Computed values

r²SCAN run on Cd2Tb (space group P6/mmm) finished: K0 = 62 GPa
r²SCAN run on Sc8CP3Se3 (space group R-3m) finished: K0 = 84 GPa